## kononovite (NaMgSO4F), Mg_S^{0}, 32-atom cell, from the pure elements
r2SCAN+D3(BJ) results
remark: doubtful: it includes the strain energy of another functional's geometry
formation energy: 6.55 eV

## trigonal TaW3Se5Te3 (#156), V_Te^{0} (site 1 of 3), 48-atom cell, from the pure elements
rev-vdW-DF2 results
remark: doubtful: it includes the strain energy of another functional's geometry
formation energy: 2.49 eV

## monoclinic In2Al5As6Sb (#8), As_Al^{0} (site 2 of 5), 42-atom cell, from the pure elements
r2SCAN meta-GGA results
formation energy: 2.56 eV

## tetragonal SrGa6 (#123), V_Ga^{0} (3-fold site), 28-atom cell, Ga-rich
PET-OMat-S (machine-learned potential) results
formation energy: 0.90 eV

## tetragonal TaNb14Sb (#123), V_Nb^{0} (site 5 of 5), 32-atom cell, from the pure elements
DFT (PBEsol) results
formation energy: 2.68 eV

## Sr6RhPt (P-31c), neutral Pt vacancy, 32-atom cell, from the pure elements
HSE06 hybrid DFT results
remark: doubtful: it includes the strain energy of another functional's geometry
formation energy: 1.93 eV

## orthorhombic BiRhO3 (#62), V_Rh^{0}, Rh-rich
r2SCAN meta-GGA results
formation energy: 0.58 eV

## MgPb3SnS5 (Cm), neutral Mg interstitial, 30-atom cell, from the pure elements
vdW-DF3-opt1 results
remark: doubtful: it includes the strain energy of another functional's geometry
formation energy: 0.18 eV

## rhombohedral SrCaNiZn (#160), V_Zn^{0}, 28-atom cell, from the pure elements
DFT (PBEsol) results
formation energy: 1.21 eV

## rhombohedral SrRhZnIn (#160), Rh_In^{0}, 32-atom cell, from the pure elements
SevenNet-l3i5 (machine-learned potential) results
formation energy: 0.68 eV

## trigonal Ga6P4AsSb (#156), V_P^{0} (site 1 of 4), 36-atom cell, from the pure elements
MACE-MPA-0 (machine-learned potential) results
formation energy: 2.51 eV

## rhombohedral WPt5 (#155), V_Pt^{0} (next to 10 Pt and 2 W), 24-atom cell, W-rich
HSE06 hybrid DFT results
remark: doubtful: it includes the strain energy of another functional's geometry
formation energy: 1.19 eV